Computed values

Task: estimate the r²SCAN result for AgAsTeO6 (space group P-31c).
Answer: high-frequency dielectric constant 4.01, ε_ionic 5.27, optical refractive index 2.00, birefringence Δn 0.186, electronic zero-frequency reflectivity R(0) 0.112 and electronic polarizability volume 13.9 Å³ per formula unit